Calculated properties

TiRhAu2 (Pmmn) by DFT (r2SCAN) → formation energy -0.45 eV/atom
tetragonal NbO5P by DFT (r2SCAN) → density 4.00 g/cm³, cohesive energy 6.12 eV/atom
Cu3RbTe2 (C2/m, monoclinic) by DFT (r2SCAN) → density 6.02 g/cm³, energy above competing phases 24 meV/atom, cohesive energy 3.23 eV/atom
CuHfSiP (P4/nmm, tetragonal) by DFT (r2SCAN) → net magnetic moment 0.00 μB/atom
Ta2VCoB4 (Amm2) by DFT (r2SCAN) → bulk modulus 274 GPa
MnFeSc2O6 (P21/c) by DFT (r2SCAN) → net magnetic moment 0.00 μB/atom
Fe4Ta7Si2C7 (I4/mmm, tetragonal) by DFT (r2SCAN) (remark: the magnetic order is undecided) → net magnetic moment 0.41 μB/atom
MoReTaP3 (P-6, hexagonal) by PET-OMAD-S (machine-learned potential) → shear modulus (Hill average) 106.3 GPa, Young's modulus (Hill average) 275.2 GPa, elastic constant C11 296.7 GPa, elastic constant C12 126.9 GPa, elastic constant C13 212.0 GPa, elastic constant C33 405.1 GPa
CuScO2, doped with 10^20.3 cm⁻³ Mg, grown at 1100 °C with anion share 0 and copper share 1 by VASP (PBEsol with hybrid band edges) (remark: in holes, at the solubility limit) → log10 of the doping limit per cm³ 19.14
Pt-supported Co3/Pd1/Ag1 film (layers listed bottom to top) by DFT (PBEsol) → strain energy of magnet and cap 2.51 J/m²
ScHgCsSe3 (Cmcm, orthorhombic) by DFT (r2SCAN) → volume 30.0 Å³/atom
LuRb2Si4O10F (P21/m, monoclinic) by DFT (r2SCAN) → mean linear thermal expansion at 300 K in the full quasi-harmonic approximation by r2SCAN 10.4 10⁻⁶/K, share of the positive part of the expansion at 300 K that modes with a negative Grüneisen parameter cancel, by r2SCAN 0.0 %, mismatch between 17 × 10⁻⁶/K and the mean linear thermal expansion at 300 K by r2SCAN 7.1 10⁻⁶/K